DFT-PBE predicts that MgZn2-type ZrOs2 has a unit cell volume (12 atoms) of 203.3 Å³ and a volume per atom of 16.94 Å³.
r2SCAN+rVV10 gives triclinic KNaBiS2 [P-1] a unit cell volume (10 atoms) of 290.1 Å³ and a volume per atom of 29.01 Å³.